Calculated properties

| compound | space group | case | method | calculated band gap [eV] |
|---|---|---|---|---|
| Ni-Sn compound NiSn | P63/mmc | (11-20) slab, 13.7 Å film | LDA | 0.00 |
| ordered Hg0.5Cd0.5Te | Pmn21 | - | HSE06 | 0.72 |
| Ga2AlAs3 | P3m1 | +2.4% biaxial strain in the (0001) plane | DD-PBE0 | 0.84 |
| K4Li2AlGaP4 | I222 | +1.5% biaxial strain in the (001) plane, other dimensions held | r²SCAN | 1.90 |